{"formula": "Ca₄Ag₂Au", "sg": "R3̄m", "xc": "DFT-r2SCAN", "L* value": 84, "CIE 1976 a* coordinate": 3, "CIELAB yellow-blue coordinate b*": 20, "chroma (C*ab)": 20}